Crystal, Symmetry, Method, Result
CaFeAs2O7, "P21/c, #14", r2SCAN+U, average Bader charge of Ca 1.67 e; average Bader charge of Fe 1.53 e; average Bader charge of As 2.85 e; average Bader charge of O -1.27 e
Ti10CSb6, "P-31m, #162", r2SCAN, average Bader charge of Ti 1.13 e; average Bader charge of C -2.08 e; average Bader charge of Sb -1.54 e